formula, symmetry, system, method, result
elpasolite-type Cs2KAgF6, -, -, r2SCAN+rVV10, theoretical density 4.60 g/cc; ΔE vs. competing phases -40 meV atom⁻¹; E_coh 3.51 eV atom⁻¹
InAl2P2As, #119, +1.5% biaxial strain in the (001) plane, PBEsol, cell parameter a 4.070 angstrom; c-axis lattice parameter 16.75 angstrom; theoretical density 3.659 g/cc; mean nearest-neighbour distance 2.435 angstrom; smallest first-neighbour distance of phosphorus 2.400 angstrom; distance from P to its farthest first-shell neighbor 2.539 angstrom
ScGaAl2N4, #99, +2% uniaxial strain along [001], PBEsol, bulk modulus K 217 GPa
BiSbF6, #6, -, "r2SCAN, of the electrons alone, at long wavelengths", refraction index 1.738; n_max − n_min 0.079
Nowotny–Juza lithium zinc phosphide, -, -, PET-OMAD-S (machine-learned potential), polycrystalline P-wave velocity 6.105 km/s; S-wave velocity of the polycrystalline material 3.791 km/s; ΘD (elastic) 502.3 K
PaHfTc2, #225, -, "PBEsol, Reuss's bound at 300 K", "BR (300 K, PBEsol) 180 GPa"
NiSn2, P-3m1, -, PBEsol, lowest optical phonon frequency at Γ (imaginary shown as negative) 85.99 cm^-1
SiBr2 (silicon(II) bromide), #62, -, "an independent-particle absorption spectrum (r2SCAN, shifted to HSE06's gap)", photon energy at which the absorption coefficient reaches 1 μm⁻¹ 2.65 eV; electronic contribution to the relative permittivity at the independent-particle level 3.85; calculated optical absorption edge minus bandgap 0.00 eV
BaMgSn, #129, -, r2SCAN, theoretical density 4.67 g/cc; E_coh 3.03 eV atom⁻¹; Fermi-level density of states 0.087 per eV per atom
SnGeSi2O8, #47, -, PBEsol, calculated largest energy gap near the Fermi level 2.298 eV; calculated electronic gap between occupied and empty levels 2.298 eV
4H-BaSrMn2O6, -, -, r2SCAN+U, largest local moment 2.55 Bohr magnetons; energy of the lowest non-ferromagnetic order relative to the ferromagnetic state -63.5 meV per magnetic atom
BaPt3ZnSi4, #63, -, r2SCAN+rVV10, theoretical density 9.37 g/cc; ΔE vs. competing phases 30 meV atom⁻¹; E_coh 5.29 eV atom⁻¹; Fermi-level density of states 0.25 per eV per atom
ReSSe, P-3m1, "sheet, 3 layers", PBE+D3(BJ), energy of cleavage 0.68 J/m²
chalcopyrite AgFeSe2, -, -, HSE06, calculated Eg (direct) 1.81 eV
MoSi2-type TaNi2, -, -, PBE, ΔE vs. competing phases -1 meV atom⁻¹
LiTlCaO3, #44, -, r2SCAN, volume 12.7 A^3/atom